DFT results

At the DFT (r2SCAN) level, Ni₁₂ZnSi₃ (P4/mmm) shows an atomic volume of 10.6 A^3/atom.

At the DFT (PBEsol) level, Li₃SbTe₄ (I-42m) shows a calculated direct band gap of 0.837 eV.

According to DFT (r2SCAN), Cu₂AuGa (Pmmn) has a bandwidth of hyperbolic dispersion of 0.00 eV and a ⟨ε2^inter⟩ (800–2500 nm) of 29.

According to hybrid DFT (HSE06), CdZn₂TeIBr₃ (C222₁) has a calculated band-gap energy of 2.72 eV.

At the AMSET without the carriers' screening of phonons (r2SCAN's bands fitted to HSE06's, with spin-orbit coupling) level, IrSbTe (P2₁3) (temperature: 600, bands: hse06, carriers: holes, doping: 19) shows an AMSET thermopower at 600 K for 10¹⁹ cm⁻³ hole doping of 454 μV/K, a peak thermoelectric power factor (PF) for holes calculated with AMSET at 600 K of 96.3 μW/(cm K²), a p-type PF_max (AMSET, best axis, 600 K) of 96.3 μW/(cm K²), a p-type power factor anisotropy at 600 K (AMSET, best-axis peak over worst-axis value at the same doping) of 1.0 and a figure of merit zT at 600 K and optimal hole doping, using an assumed value of κl of 2.26.

At the DFT (r2SCAN) level, Hf2Ni2Ag (P4/mbm) shows a ⟨ε2^inter⟩ (800–2500 nm) of 35.

According to hybrid DFT (HSE06), CdN₄H₈Cl₂ (C2/m) has an optical absorption threshold at 10 per micron of 6.635 eV, an optical reflectivity at a wavelength of 589 nm of 6.116 %, a refractive index at 589 nm of 1.657, an extinction coefficient k at 589 nm of 0.000, a refractive index at 193 nm of 2.007 and an extinction coefficient k at 193 nm of 0.120.

According to DFT (r2SCAN), BiInTe (Pnma) (carriers: electrons, per-atom: 0.05) has a r2SCAN superconducting Tc for n-type doping of 0.05 electrons/atom of 3.4 K, a Tc (anisotropic, r2SCAN, 0.05 e⁻/atom doping) of 3.7 K, a r2SCAN λep at 0.05 e⁻/atom doping of 0.91 and an ω_log (r2SCAN, electron doping of 0.05 e/atom) of 5.1 meV.

At the DFT (r2SCAN) level, LaSiP₃ (P2₁/c) (at 300 K) shows a κL of 4.2 W/(m·K), a lattice thermal conductivity κ_pure of isotopically pure material of 4.2 W/(m·K), a phonon thermal conductivity κph in grains of size 100 nm of 2.5 W/(m·K), a phonon thermal diffusivity of 2.6 mm²/s, a CV/V of 1.61 MJ/(m³ K) and a heat-capacity-weighted anharmonic linewidth (% of frequency) of 1.0.

According to DFT (r2SCAN), Ba₈Ge₂Si (C2/m) has an E above hull of 78 meV atom⁻¹, a cohesive energy of the solid of 3.00 eV per atom and a ρ_calc of 4.53 g/cm3.

At the r2SCAN+SOC level, holes in TiSn₃O₈ (Immm) shows a S (900 K, doping 1e+18 cm⁻³) of 707 μV/K, a S (900 K, doping 1e+19 cm⁻³) of 509 μV/K, a S (900 K, doping 1e+20 cm⁻³) of 313 μV/K and a S (900 K, doping 1e+21 cm⁻³) of 140 μV/K.

At the r2SCAN+SOC level, B_C (site 4 of 4) in Hf₃Ta₄C₇ (R-3m) (4.76% B) shows a mean density of states in a window of roughly ±0.4 eV centred on EF of 0.232 states/eV per atom.

At the DFT (r2SCAN) level, BaPt(SO₄)₂ (C2/m) shows a second-order elastic constant C46 of -11.4 GPa.

At the hybrid DFT (HSE06) level, galaxite (manganese(II) aluminate) shows a calculated min. direct gap of 4.59 eV.

According to hybrid DFT (HSE06), NaLiIn₂Te₄ (I-4) has a calculated band-gap energy of 2.22 eV.

According to r2SCAN+rVV10, BiSb7Te12 (C2/m) has a second-order elastic constant C46 of 10.7 GPa.